Computed values

Formula; Symmetry; Case; Theory; Remark; Result
triclinic Bi₃W₂SbO₁₂; P1; -; r2SCAN meta-GGA; -; r2SCAN gap without SOC 2.09 eV
orthorhombic ScInSe₃; Cmc2₁; -; r2SCAN+rVV10; -; "density 5.16 g/cm³; energy relative to the most stable decomposition products 62 meV atom⁻¹; E_coh 4.26 eV/atom"
orthorhombic ZrPd₅Au₆; Cmmm; -; r2SCAN meta-GGA; -; V/N 16.6 Å³ per atom
cubic Co₂GaGe; Fm-3m; ε = +2.25% along [111], all other strain components zero; PET-OMat-S (machine-learned potential); -; "energy difference ΔE with respect to the unstrained lattice 3.914 meV atom⁻¹; uniaxial tensile stress (negative in compression) 4.328 GPa"
Heusler Pd₂TiSn; -; -; r2SCAN meta-GGA; -; "λ_dip (reflectance) 390 nm; R_min at the reflectivity dip 41 %"
orthorhombic silver metasilicate; P2₁2₁2₁; B_Si, host decomposition products as atomic reservoirs; r2SCAN with HSE06 band edges; -; defect formation energy E^f for a mid-gap Fermi level 0.63 eV
rhombohedral Ba₂AgO₂Br; R-3m; -; r2SCAN+rVV10; -; "magnitude of the Br quadrupole coupling constant 18.1 MHz; highest nuclear quadrupole resonance frequency of bromine 9.07 MHz"
PbSnSSe; R3m; +0.8% biaxial strain in the (0001) plane; r2SCAN meta-GGA; -; V/N 27.2 Å³ per atom
monoclinic barium superoxide; C2/c; -; r2SCAN meta-GGA; -; "5d-projected local density of states at the Fermi level per eV per barium atom 0.075; 2p-projected local density of states at the Fermi level per eV per oxygen atom 0.47"
Pd4Ag3Cu; C2/m; Hg substituting for Ag (next to 4 Ag and 8 Pd), 1 in 12; HSE06 hybrid DFT; -; substitution energy -0.58 eV
monoclinic La₂ZnPdO₆; P2₁/c; F_O, Wyckoff position 4e at (0.34, 0.21, 0.05); r2SCAN with HSE06 band edges; -; "unpaired electron number in the q = +1 state 0.00; unpaired electron number in the q = 0 state 1"
Er2ZrS5; Pnma; -; r2SCAN meta-GGA; -; m_e* 0.89 m0
hexagonal Ba₂NiCuP₂; P-6m2; -; r2SCAN meta-GGA; -; formation energy from the elements -0.86 eV/atom
Zr3Ni8Pt; R3m; -; r2SCAN meta-GGA; -; ρλ along the worst axis 23.5 ×10⁻¹⁶ Ω m²
orthorhombic RbSeO₃F; Pnma; -; r2SCAN meta-GGA; -; "electron effective mass along b 0.73 m0; electron effective mass m_e* along the a direction 0.74 m0; m_e*[001] 0.74 m0"
aluminium nitride; -; (Si_Al–V_N) defect complex; HSE06 hybrid DFT; Si_Al–v_N(-4) may not be converged; binding energy of the complex (Si_Al⁻¹ + V_N⁻² + e⁻ → (Si_Al–V_N)⁻⁴, positive means attraction) 2.68 eV
orthorhombic NiV₂S₅; Cmcm; -; r2SCAN+rVV10; -; "closest Ni–S contact distance 2.15 Å; closest V–S contact distance 2.32 Å"
orthorhombic K₆MgCl₈; Cmce; -; r2SCAN meta-GGA; -; V/N 29.7 Å³ per atom
triclinic BaSrCoUO₆; P-1; -; r2SCAN+U; -; "elastic shear modulus 43 GPa; modulus of elasticity 116 GPa"
RbLaS2; R-3m; -; r2SCAN+rVV10 and r2SCAN; -; "frequency of the strongest IR mode 168 cm⁻¹; absolute infrared intensity of the most intense band 1202 km/mol; ΣI_IR 1482 km/mol; ω_LO,max 286 cm⁻¹"
Sr3GeO5; P4/ncc; Sb on Ge's site; DD-RSH-CAM; -; "E(+1/-1) - E_VBM 3.86 eV; E_CBM - E(+1/-1) 2.45 eV"
hexagonal SrPtO₃; P6₃mc; -; DFT (PBEsol); -; formation energy from the elements -1.56 eV/atom
monoclinic Co₂Si(P₂O₇)₂; C2/c; -; r2SCAN+U; -; "antiferromagnetic transition temperature 2.2 K; mean-field ordering temperature 6.6 K; T_CW -4.1 K; spin-wave bandwidth 1.3 meV; spin-wave velocity v_sw (maximum) 0.37 km/s"
hexagonal V₃Ni₁₂Al; P-6m2; -; r2SCAN meta-GGA; -; "plasma energy 1.99 eV; Fermi velocity v_F (rms) 1.76 ×10⁵ m/s; product of electrical resistivity ρ and carrier mean free path λ 25.4 ×10⁻¹⁶ Ω m²; minimum unscreened plasma frequency 1.66 eV; largest principal plasma frequency 2.13 eV; best-axis ρλ 22.7 ×10⁻¹⁶ Ω m²"
cubic CuNbF₆; Fm-3m; free holes; HSE06 + SOC; -; "Seebeck coefficient at 300 K and a carrier concentration of 1e+18 cm⁻³ 842 μV/K; Seebeck coefficient at 300 K and a carrier concentration of 1e+19 cm⁻³ 644 μV/K; Seebeck coefficient at 300 K and a carrier concentration of 1e+20 cm⁻³ 445 μV/K; Seebeck coefficient at 300 K and a carrier concentration of 1e+21 cm⁻³ 245 μV/K"
orthorhombic Sr₂IrPtIn₄; Amm2; -; vdW-DF2; -; average DOS within approximately ±0.2 eV of the Fermi level 0.519 states/eV per atom
rhombohedral Rb₈Br₅Cl₃; R-3m; -; r2SCAN+rVV10; -; "average Bader volume of Rb 29.4 Å^3; average Bader volume of Br 48.1 Å^3; average Bader volume of Cl 41.2 Å^3"
tetragonal Sr₂CdO₂ClBr; I4mm; -; DD-PBE0; -; calculated minimum direct band gap 5.210 eV
tetragonal Mg₃₀ZnCrO₃₂; P4/mmm; -; r2SCAN+U; -; "second-order elastic constant C11 285 GPa; second-order elastic constant C12 118 GPa; second-order elastic constant C13 101 GPa; second-order elastic constant C33 296 GPa; second-order elastic constant C44 148 GPa; second-order elastic constant C66 153 GPa"
tetragonal La₂Pd₂Ga; P4/mbm; -; r2SCAN meta-GGA; -; "shortest Pd–Pd distance 2.80 Å; closest La–Pd contact distance 2.88 Å; closest Pd–Ga contact distance 3.04 Å"
monoclinic SbP₃O₉; Cc; -; r2SCAN meta-GGA; -; "closest P–O contact distance 1.47 Å; closest Sb–O contact distance 2.05 Å"
triclinic Sr₆Bi₂O₁₁; P1; -; r2SCAN meta-GGA; -; valence-band separation E_v1 − E_v2 0.01 eV